{"formula": "rhombohedral LiSn2Te3", "sg": "R-3m", "case": "nonmagnetic calculation", "xc": "DFT-r2SCAN", "mean atomic volume [Å^3/atom]": 29}
{"formula": "tetragonal Rb2LiScI6", "sg": "I4/m", "xc": "r2SCAN+rVV10", "mass per unit volume [g cm⁻³]": 4.29, "E_coh [eV atom⁻¹]": 3.16}
{"formula": "rhombohedral ordered Hg0.5Zn0.5Se", "sg": "R3m", "xc": "DFT-PBEsol", "calculated bandgap energy [eV]": 0.0}
{"formula": "orthorhombic K2CuAlP2", "sg": "Ibam", "xc": "DFT-r2SCAN", "energy above the convex hull of competing phases [meV atom⁻¹]": 37}
{"formula": "trigonal ordered Ga0.75Al0.25Se", "sg": "P3m1", "xc": "DFT-HSE06", "calculated bandgap energy [eV]": 1.8}
{"formula": "Ni3Ge with 3% Si for Ge", "xc": "VASP (PBEsol), unrelaxed", "glide-plane antiphase boundary energy γ_APB [mJ/m²]": 763, "anti-phase boundary (APB) energy on the cross-slip plane [mJ/m²]": 593, "solute-induced lattice strain Δa/a [%]": -0.224}
{"formula": "rock-salt SrS", "case": "+3.6% biaxial (001) strain at constant perpendicular cell length", "experiment": "unstrained SrS (rock salt, Fm-3m): band gap 4.3 eV (indirect)", "xc": "DFT-PBEsol", "calculated bandgap energy [eV]": 2.4}
{"formula": "monoclinic Sr2OI3", "sg": "C2/m", "xc": "r2SCAN+rVV10", "mass per unit volume [g cm⁻³]": 4.53, "E_coh [eV atom⁻¹]": 3.84}
{"formula": "rhombohedral MoSeTe", "sg": "R3m", "case": "sheet, 2L", "xc": "PET-OMAD-S+D3(BJ) (machine-learned potential)", "cleavage energy [J/m2]": 1.0}
{"formula": "tetragonal ordered Ta0.5Nb0.5C", "sg": "P4/mmm", "xc": "DFT-PBE", "N(E) within ~0.2 eV of EF [states/eV per atom]": 0.336, "mean Fermi velocity ⟨vF⟩ [10⁵ m/s]": 8.544}
{"formula": "NbGa3", "sg": "I4/mmm", "xc": "DFT-PBE", "magnetization M [μB/atom]": 0.0}
{"formula": "rhombohedral LaGaO3", "sg": "R-3c", "experiment": "a = 5.579, c = 13.54 Å (high-temperature, LaAlO3 type, high-temperature phase, hexagonal axes); LaGaO3 (perovskite, Pnma): density 7.208 g/cm³ (from unit-cell volume)", "xc": "DFT-r2SCAN", "mass per unit volume [g cm⁻³]": 7.204, "⟨dNN⟩ [Å]": 2.068, "unit cell dimension a [Å]": 5.539, "cell length c [Å]": 13.36, "average distance from the Ga site to its 6 nearest neighbors [Å]": 1.979}